Al3 Mn1 Pd2 Ti3 (P6̄2m) by r²SCAN => V_zz at the Ti nucleus 0.87 ×10²¹ V/m², electric field gradient asymmetry η at the titanium nucleus 0.85, abs(C_Q) for Ti 5.19 MHz, highest NQR transition frequency for Ti 1.03 MHz, V_zz at the Mn nucleus 1.03 ×10²¹ V/m², electric field gradient asymmetry η at the manganese nucleus 0.00
F6 I1 Tl1 (R3̄m) by r²SCAN shifted to the HSE06 gap + SOC => photon energy at which the direct absorption coefficient reaches 1 μm⁻¹ 4.34 eV, calculated absorption onset relative to the band gap 0.25 eV, photon energy at which the direct absorption coefficient reaches 10 μm⁻¹ 4.41 eV, optical absorption coefficient for vertical transitions at a wavelength of 589 nm 0.00 per μm, ideal PCE at 0.5 μm absorber thickness (direct transitions only) 0.0 %
La3Ir3O11 (Pn-3) by r²SCAN => Weiss constant θ -27 K
Cd2 Ge1 P4 Si1 (I4̄) by MS1 => conduction-band effective mass 0.27 m₀
Al1 B1 Ca2 Pt6 (R3̄m) by r²SCAN => bare conduction-electron plasma energy E_p 4.01 eV, unscreened plasma energy (minimum over polarisation directions) 3.89 eV, solar absorptance of an opaque sample 46 %, daylight transmittance of a 10 nm film 24 %, hyperbolic spectral bandwidth Δ(ħω) 0.00 eV, average imaginary part of the interband relative permittivity (800–2500 nm) 23
CuS2F (C2221) by r²SCAN + SOC (remark: The undoped crystal's own electrons and holes change the coefficient by 10 μV/K or more up to 10²¹ per cm³ at 300 K, up to 10²¹ at 600 K and up to 10²¹ at 900 K, and the second set's often at heavier doping and lower temperature too. Those values, of which some even have their sign reversed, hang on the overlap, and on giving electrons and holes the same relaxation time. r2SCAN can close a real gap. HSE06 gives these bands no gap) => Seebeck coefficient S (undoped, DOS scattering, 300 K) 0 uV/K, Seebeck coefficient S (undoped, DOS scattering, 600 K) 0 uV/K, Seebeck coefficient S (undoped, DOS scattering, 900 K) -1 uV/K
F4 Sn1 (I4₁/a) by r²SCAN => valence-band hole effective mass within the ab plane 8.9 m₀, m*_h,∥c 2.1 m₀
Cu3 La1 (R3̄m) by PET-OMat-S (machine-learned potential) => c44 17.61 GPa, Hill-averaged Poisson ratio 0.363, longitudinal acoustic velocity (polycrystalline average) 3.771 km/s, shear sound speed (polycrystalline) 1.748 km/s, θ_D^el 220.4 K
Y4UAs5 (I4/m) by r²SCAN => density of states at the Fermi energy 0.28 per eV per atom
P2 Sc6 Zn1 (P6̄2m) by r²SCAN => interband contribution to ε_2 at 0.5 eV 25, interband contribution to ε_2 at 0.75 eV 17, interband contribution to ε_2 at 1 eV 21, interband contribution to ε_2 at 1.25 eV 22, interband contribution to ε_2 at 1.5 eV 23, interband contribution to ε_2 at 2 eV 15
Ni1 P1 S1 (Pmn2₁) by r²SCAN => magnetization M 0.2 μ_B/atom
N3 Ta1 V2 (C2/m) by r²SCAN => density 9.13 g/cc, ΔE vs. competing phases 93 meV atom⁻¹